DFT results

Mg2WO5 [Cmcm], (010) surface, ending in 2 O over 2 Mg, from the bulk band edges / HSE06 / surface ionization energy 8.21 eV
Y2PTe [P63/mmc] / r2SCAN+rVV10 / shear modulus 53.0 GPa / Young's modulus 130 GPa / Poisson ratio 0.23 / density 5.43 g/cm³ / hydrostatic bulk modulus 80.0 GPa / universal anisotropy index 0.23
Y4S3 [R-3m] / r2SCAN+rVV10 / absorption of a small sphere in water (400 to 700 nm) 48 μm²/μm³ / absorption of a small sphere in water (700 to 1350 nm) 4.8 μm²/μm³
V2Se9 [C2/c] / r2SCAN+rVV10 / calculated least direct gap 0.93 eV
Yb3GaC [Pm-3m, cubic] / r2SCAN / colour CIELAB (L*) 67 / colour CIELAB (a*) 3 / colour CIELAB (b*) 0.00 / colour CIELAB (C*) 3
AgGaTe2 [I-42d, tetragonal], holes / r2SCAN + spin-orbit coupling (remark: The undoped crystal's own electrons and holes change the coefficient by 10 μV/K or more up to 10¹⁸ per cm³ at 900 K, and the second set's often at heavier doping and lower temperature too. Those values hang on the gap, and on giving electrons and holes the same relaxation time. r2SCAN usually makes a gap too narrow. HSE06 gives these bands a gap of 1.05 eV) / highest power factor over relaxation time (300 K) 5.0 ×10¹⁰ W/(m K² s) / highest power factor over relaxation time (600 K) 16 ×10¹⁰ W/(m K² s) / highest power factor over relaxation time (900 K) 29 ×10¹⁰ W/(m K² s)
B2 TiRu [Pm-3m], holes / r2SCAN + spin-orbit coupling (remark: The undoped crystal's own electrons and holes change the coefficient by 10 μV/K or more up to 10²¹ per cm³ at 300 K, up to 10²¹ at 600 K and up to 10²¹ at 900 K, and the second set's often at heavier doping and lower temperature too. Those values hang on the overlap, and on giving electrons and holes the same relaxation time. HSE06 gives these bands no gap) / Seebeck coefficient at 900 K (doping 1e+18 per cm³) 10 μV/K / Seebeck coefficient at 900 K (doping 1e+19 per cm³) 10 μV/K / Seebeck coefficient at 900 K (doping 1e+20 per cm³) 10 μV/K / Seebeck coefficient at 900 K (doping 1e+21 per cm³) 11 μV/K
ScPd2AuZn2 [P-3m1, trigonal] / r2SCAN / states at the Fermi level 0.46 per eV per atom